Calculated properties

When Ge8Si7C (space group R3m) is calculated with GGA-PBEsol, the unit cell volume (hexagonal axes) is 967.8 Å³ and the number of formula units Z is 3. When SnP3 (tin triphosphide) (space group Pmm2) is calculated with MACE-MPA-0 (machine-learned potential) (remark: doubtful: it relaxed to a cell whose proportions differ from the given one's by over 8%), the unit cell volume is 79.93 Å³ and the number of formula units Z is 1.